Calculations on In4CdBr6 (P4/mnc, tetragonal) with r²SCAN+rVV10 yield a volume of 30.3 Å³/atom. With r2SCAN meta-GGA, we obtain for Sr6YAlB6O18 (R-3, rhombohedral) a quadrupole coupling size (B) of 2.63 MHz and a highest NQR line (B) of 1.32 MHz. Calculations on GaInF6 (P-31c, trigonal) with r2SCAN meta-GGA yield a volume of 12.6 Å³/atom. With HSE06 hybrid DFT, we obtain for a vacancy on the O sublattice (V_O) in wurtzite beryllium monoxide (remark: shallow levels aren't counted) a highest stable charge of 2 e. With r²SCAN+D3(BJ), we obtain for 1T''-vanadium(IV) telluride (C2/m, monoclinic) a mean distance from Te to its 3 nearest neighbours of 2.683 Å. With r2SCAN meta-GGA, we obtain for InZnAg3 (P213, cubic) a density of 9.42 g/cm³, an energy above competing phases of 53 meV/atom, a cohesive energy of 2.50 eV/atom and a states at Fermi level of 0.28 per eV per atom. Calculations on AuPd3 (I4/mmm, tetragonal) with r2SCAN meta-GGA yield a mean Bader charge (Pd) of 0.05 e and a mean Bader charge (Au) of -0.16 e. Calculations on Hf2Sc2N3 (C2/m, monoclinic) with r2SCAN meta-GGA yield a states at Fermi level with spin-orbit coupling of 0.34 per eV per atom and a cohesive energy with spin-orbit coupling of 6.69 eV/atom. Calculations on NbTa2B4 (Immm, orthorhombic) (on the lattice of Ta2VB4) with HSE06 hybrid DFT yield a computed band gap of 0.00 eV. Calculations on LiMn3H6Se8O24 (R-3, rhombohedral) with r²SCAN+U yield an energy above hull of 0.0 meV/atom and a density of 3.70 g/cm³. Calculations on Cl incorporated on the O sublattice (Cl_O) in ULi4O5 (I4/m, tetragonal) (site 8h at 0.09 0.71 0, in the growth that favours it most) with r²SCAN with HSE06 band edges yield a formation energy with Fermi level at valence band top (charge +1) of -0.82 eV and a formation energy with Fermi level at valence band top (charge 0) of 1.77 eV. With r2SCAN meta-GGA, we obtain for NiNbP2 (P63/mmc, hexagonal) a states at the Fermi level of 0.39 per eV per atom. With GW (G0W0 from r²SCAN), we obtain for caesium hexafluoromanganate(IV) (Fm-3m, cubic) a computed band gap of 7.05 eV. Calculations on AgZn2AlTe4 (I-4) with r2SCAN meta-GGA yield a net magnetic moment of 0.00 μB/atom. With r2SCAN meta-GGA, we obtain for Nb2RaFr2O7 (C2/m, monoclinic) a mean Bader basin volume (Fr) of 36.4 Å³, a mean Bader basin volume (Ra) of 23.5 Å³, a mean Bader basin volume (Nb) of 9.4 Å³ and a mean Bader basin volume (O) of 14.0 Å³. Calculations on EuRuO4 (Pbcn) with r2SCAN meta-GGA yield a field gradient Vzz (Ru) of 0.65 ×10²¹ V/m², a field gradient's asymmetry (Ru) of 0.19, a quadrupole coupling size (Ru) of 7.28 MHz and a highest NQR line (Ru) of 2.17 MHz.